DFT results

We ran DFT (r2SCAN) on rammelsbergite (NiAs2) (space group Pnnm) and found that its net magnetic moment is 0.00 μB/atom.
We ran r²SCAN+rVV10 on In4GeSb2Te (space group I-42m) and found that its volume is 33.5 Å³/atom.
When a neutral molybdenum vacancy (V_Mo) (site 1 of 2) in a sheet of MoReS4 (36-atom simulation cell) is calculated with DFT (LDA) (remark: doubtful: a missing or small moment may come from starting with too little spin, or none), the work function is 5.09 eV.
We ran DFT (r2SCAN) on WC-type ZrSe (space group P-6m2) and found that its elastic constant (C11) is 187 GPa, its elastic constant (C12) is 80.0 GPa, its elastic constant (C13) is 91.1 GPa, its elastic constant (C33) is 249 GPa and its elastic constant (C44) is 121 GPa.
When tetragonal LaMg6In2 (space group P4/mmm) is calculated with PET-OMat-S (machine-learned potential), the bulk modulus is 40 GPa.
When Na5ReO6 (space group C2/m) is calculated with DFT (r2SCAN), the vibrational free energy (50 K) is 61 meV/atom, the vibrational free energy (100 K) is 59 meV/atom, the vibrational free energy (200 K) is 50 meV/atom, the vibrational free energy (298 K) is 33 meV/atom, the vibrational free energy (600 K) is -58 meV/atom and the vibrational free energy (1000 K) is -234 meV/atom.
We ran r²SCAN+rVV10 on triclinic C12H22CdCl2N4S2 (space group P-1) and found that its formation energy is -0.23 eV/atom.
When α-FeF3 is calculated with r²SCAN+U and HSE06, the highest polar longitudinal frequency is 673 cm-1.
We ran r²SCAN+rVV10 on CdAl2I8 (space group C2/m) and found that its mean electron effective mass is 0.91 m_e.
When orthorhombic TlRhUSe3 (space group Cmcm) is calculated with r²SCAN+rVV10, the electrons per atom (filled shells, Tl 6s) is 1.9, the band centre from the Fermi level (filled shells, Tl 6s) is -5.01 eV, the electrons per atom (filled shells, Tl 6p) is 1.0, the electrons per atom (filled shells, Rh 4d) is 8.1, the band centre from the Fermi level (filled shells, Rh 4d) is -2.40 eV and the electrons per atom (filled shells, U 6d) is 2.8.
When La2GaAl (space group Amm2) is calculated with DFT (r2SCAN), the resistivity times mean free path along worst axis is 40.5 ×10⁻¹⁶ Ω m² and the spin polarisation of current is 15 %.
Measurements on NaF (Fm-3m) find a C44 of 28.1 GPa (rocksalt). When rock-salt NaF (space group Fm-3m) is calculated with DFT-PBEsol, the elastic constant C33 is 102 GPa, the elastic constant C44 is 27.2 GPa and the elastic constant C66 is 27.2 GPa.